DFT results

Calculations on M'-type lutetium orthotantalate with DFT-r2SCAN yield a density of 9.77 g/cm³, an energy above competing phases of -64 meV/atom and a cohesive energy of 7.47 eV/atom. Measurements on LuTaO4 (phase not stated) find a density of 9.75 g/cm³. With DFT-PBE, we obtain for LuPtSi (Pnma) a density of 12.24 g/cm³, an energy above competing phases of -57 meV/atom, a cohesive energy of 5.93 eV/atom and a states at Fermi level of 0.39 per eV per atom. With r2SCAN+rVV10, we obtain for Tl2Cu2SnTe4 (Ibam) (NSP calculation) a density of 7.26 g/cm³, a cohesive energy of 3.13 eV/atom and a states at Fermi level of 0.23 per eV per atom. Calculations on RuRhSb2 (Pmc2_1) with DFT-r2SCAN yield a density of 10.02 g/cm³, an energy above competing phases of 10 meV/atom, a cohesive energy of 4.57 eV/atom and a states at Fermi level of 0.21 per eV per atom. With DFT-r2SCAN, we obtain for CuMgGeO4 (Imma) a density of 5.23 g/cm³, an energy above competing phases of 44 meV/atom and a cohesive energy of 4.83 eV/atom. With r2SCAN+rVV10, we obtain for C2H4O2SeS (Pc) a density of 2.50 g/cm³, an energy above competing phases of 319 meV/atom and a cohesive energy of 3.95 eV/atom. Calculations on β-tricarbon tetranitride with DFT-r2SCAN yield a density of 3.56 g/cm³ and a cohesive energy of 5.48 eV/atom. Experiment gives C3N4 (cubic (c-C3N4), primitive) a density of 2.62 g/cm³ (X-ray density, recovered to ambient, X-ray diffraction). With DFT-r2SCAN, we obtain for SmRh2Si2 (I4/mmm) a density of 8.24 g/cm³, an energy above competing phases of -95 meV/atom and a states at Fermi level of 0.47 per eV per atom.